Simulation summary

Calculations on GaMo6P in Pm-3, no. 200 with PET-OMAD-S (machine-learned potential) yield a unit-cell volume of 115.1 Å³, a number of atoms in the cell of 8 and a volume per atom of 14.39 Å³.
With r2SCAN meta-GGA, we obtain for caesium tungstate in P-3m1, no. 164 a unit cell volume of 335.7 Å³ and a number of formula units Z of 2.
With r2SCAN+U, we obtain for triiron tetraoxide in I212121, no. 24 a unit cell volume of 607.0 Å³, a number of atoms in the cell of 56 and a volume per atom of 10.84 Å³.
With PET-OMat-S (machine-learned potential), we obtain for Ru5Mo3 in Pmm2, no. 25 a cell volume V (8 atoms) of 116.0 Å³.
With DFT (PBEsol), we obtain for Al2Ga2BAs5 in R3m, no. 160 a unit cell volume (hexagonal axes, Z = 3) of 629.9 Å³ and a volume per atom of 21.00 Å³.
Calculations on Re2YSiB in Cmcm, no. 63 with DFT (PBE) yield a unit-cell volume of 322.7 Å³ and a number of formula units Z of 4.
Calculations on TaSiC2 in P-4m2, no. 115 with PET-OMAD-S (machine-learned potential) yield a cell volume V of 97.39 Å³, a number of atoms in the cell of 8 and a volume per atom of 12.17 Å³.
Calculations on Ir2Si in P-62m, no. 189 with r2SCAN meta-GGA yield a unit cell volume (Z = 3) of 125.8 Å³ and a volume per atom of 13.98 Å³.
Calculations on Zn3H4Te3 in R-3c, no. 167 with r2SCAN meta-GGA yield a unit cell volume (hexagonal axes, 60 atoms) of 1301 Å³.
With TPSS, we obtain for TaHfC2 in R-3m, no. 166 a volume of the unit cell (hexagonal axes, Z = 6) of 282.9 Å³.
With r2SCAN meta-GGA, we obtain for In3Zr5 in Cmmm, no. 65 a unit-cell volume of 356.3 Å³ and a number of atoms in the cell of 16.
With DFT (PBEsol), we obtain for Hf8C2N3 in C2/m, no. 12 a cell volume V (26 atoms) of 371.3 Å³.